TaAu5 (Amm2) was studied in r2SCAN, where its volume of the unit cell (Z = 2) equals 209.4 Å³. Within r2SCAN, Li2MgMn3GeAs2 (P4/nmm) is found to have a cell volume (18 atoms) of 312.8 Å³. Within HSE06, triclinic Lu₃TaV₇SiO₂₄ (P1, #1) is found to have a unit-cell volume (36 atoms) of 416.2 Å³. Within PBE, orthorhombic AuZn₂Sn₂ (Ccc2, #37) is found to have a unit cell volume (20 atoms) of 439.3 Å³. Within r2SCAN, monoclinic Gd₂SCl₄ (C2/c, #15) is found to have a unit cell volume of 668.9 Å³ and a number of atoms in the cell of 28. Cd2HgSeTe2 (Cm) was studied in PET-OMat-S (machine-learned potential), where its unit cell volume (Z = 2) equals 411.9 Å³ and its volume per atom equals 34.32 Å³. orthorhombic TiRuNi₂Si₈ (Cmmm, #65) was studied in PBEsol, where its volume of the unit cell (24 atoms) equals 337.4 Å³ and its volume per atom equals 14.06 Å³. Within r2SCAN, hexagonal HoRhSn (P6̄2m, #189) is found to have a unit cell volume (Z = 3) of 185.1 Å³ and a volume per atom of 20.57 Å³. orthorhombic KCuMnS₃ (Cmcm, #63) was studied in PBE, where its volume of the unit cell equals 484.1 Å³ and its number of formula units Z equals 4. Within r2SCAN+SOC, trigonal In₄Al₂N₅Sb (P3m1, #156) is found to have a volume of the conventional unit cell of 196.6 Å³ and a number of formula units Z of 1. rhombohedral Ta₂Si₃Ge₅ (R3m, #160) was studied in PET-OMat-S (machine-learned potential), where its volume of the conventional unit cell (hexagonal axes) equals 683.8 Å³ and its number of atoms in the cell equals 30. Within r2SCAN, trigonal Rh₂Al₃ (P3̄m1, #164) is found to have a cell volume V (5 atoms) of 76.35 Å³. Within PET-OMAD-S (machine-learned potential), Cu2CdSnTe4 (Aem2) is found to have a cell volume of 951.0 Å³ and a number of atoms in the cell of 32. Within PET-OMat-S (machine-learned potential), HfTiCoIn (P4mm) is found to have a conventional cell volume (4 atoms) of 69.91 Å³. hexagonal rubidium auride (P6₃/mmc, #194) was studied in r2SCAN, where its cell volume V equals 168.0 Å³ and its number of formula units Z equals 2. K4CrAgP2 (Pmma) was studied in r2SCAN+rVV10, where its unit-cell volume (16 atoms) equals 442.9 Å³ and its volume per atom equals 27.68 Å³.